Simulation summary

TlIn3Se4 [I422]; r2SCAN+rVV10; magnetic moment per formula unit 0.00 μB